First-principles data

## tetragonal Ba1 Mg2 Sn2 [#129]
r2SCAN meta-GGA results
states at the Fermi level per eV per atom of its element (Ba 5d): 0.16
states at the Fermi level per eV per atom of its element (Sn 5s): 0.020
states at the Fermi level per eV per atom of its element (Sn 5p): 0.28